First-principles data

triclinic Pt3STeSe4 (P1, #1) by rVV10 -> unit-cell volume (Z = 1) 199.2 Å³
cubic intermetallic Pd2AuBi (Fm-3m, #225) by r2SCAN meta-GGA -> unit-cell volume 291.5 Å³, number of formula units Z 4
rhombohedral lithium manganese hafnium sulfide Li4Mn3HfS8 (R-3m, #166) by r2SCAN meta-GGA -> unit-cell volume (hexagonal axes, 48 atoms) 815.5 Å³
orthorhombic Cu2CdGeTe2Se2 (Fmm2, #42) by r²SCAN+rVV10 -> unit-cell volume (32 atoms) 813.8 Å³
monoclinic yttrium titanium oxide YTiO3 (Cc, #9) by r²SCAN+U -> unit-cell volume 243.4 Å³, number of atoms in the cell 20
Mg6Ag10In (P-31m) by r2SCAN meta-GGA -> unit-cell volume 313.6 Å³, number of formula units Z 1
cubic intermetallic TaCo (Pm-3m, #221) by DFT-LDA (remark: not the ground state; doubtful) -> unit-cell volume 26.92 Å³, number of atoms in the cell 2
AlInO3 (P63/mmc) by r2SCAN meta-GGA -> unit-cell volume 109.1 Å³, number of atoms in the cell 10, volume per atom 10.91 Å³
rhombohedral lithium silver germanide Li2AgGe (R-3m, #166) by r2SCAN meta-GGA -> unit-cell volume (hexagonal axes, Z = 12) 729.1 Å³
ZrSi2C2Sn (Imm2) by GGA-PBE -> unit-cell volume (Z = 2) 190.6 Å³
body-centered cubic niobium by AM05 -> unit-cell volume (2 atoms) 35.07 Å³
HfZrGe2O8 (I-4m2) by GGA-PBE -> unit-cell volume 286.2 Å³, number of atoms in the cell 24
Al6WO12 (R-3) by r2SCAN meta-GGA -> unit-cell volume (hexagonal axes) 515.7 Å³, number of atoms in the cell 57
tetragonal Ge2SiC (P-4m2, #115) by PET-MAD-S 1.6 (machine-learned potential) -> unit-cell volume (Z = 1) 65.40 Å³
CoBTe3 (P4/nmm) by r²SCAN+rVV10 -> unit-cell volume 227.4 Å³, number of formula units Z 2
trigonal intermetallic Ti2Mo3Ni (P3m1, #156) by LAK -> unit-cell volume 96.08 Å³, number of formula units Z 1